Calculated properties

Ag2Hg2TiF18 [P-3] / r2SCAN+rVV10 (remark: with spin-orbit coupling) / energy above competing phases: 45 meV/atom
Sc3Hf2Sb3 [P6_3/mcm, #193] / r2SCAN+rVV10 (remark: with spin-orbit coupling) / energy above competing phases: 31 meV/atom
YCuSi2 [Cmcm] / r²SCAN / energy above competing phases: 53 meV/atom / cohesive energy: 4.95 eV/atom / states at Fermi level: 0.17 per eV per atom
NaTi2W4Bi2 [I4/mmm, #139] / r²SCAN (remark: with spin-orbit coupling) / energy above competing phases: 122 meV/atom
CaBiO3 [P2_1/c, #14] / HSE06 (remark: with spin-orbit coupling) / energy above competing phases: 43 meV/atom
SrMn(CO3)2 [P21] / r2SCAN+U / energy above competing phases: 17 meV/atom